Calculated properties

Compound & Space group & Functional & Result \\
\hline
1T-ZrS$_2$ & - & PET-MAD (a learned potential that was trained on r2SCAN), at its own relaxed structure and not DFT's & volume of the unit cell (3 atoms) 71.01 Å³; volume per atom 23.67 Å³ \\
Pd5Ag4 & I4/mmm & r²SCAN & unit-cell volume (Z = 2) 285.5 Å³ \\